With r²SCAN, we obtain for Ti3CrMn4 [P4/mmm] a density of states at the Fermi level of 0.76 per eV per atom.
With r²SCAN, we obtain for NbVNi [Amm2] a density of states at the Fermi level of 0.89 per eV per atom.
Calculations on TaMnAl<sub>2</sub> [P4mm] with r²SCAN yield a density of states at the Fermi level of 0.46 per eV per atom.
Calculations on Ca<sub>3</sub>RhBi<sub>3</sub> [C2/m] with r2SCAN+rVV10 yield a density of states at the Fermi level of 0.53 per eV per atom.